Within PBE+U, the barium magnesium chromium oxide Ba3MgCrO6 (space group C2/c, monoclinic) is found to have a cell volume V of 675.4 Å³, a number of atoms in the cell of 44 and a volume per atom of 15.35 Å³.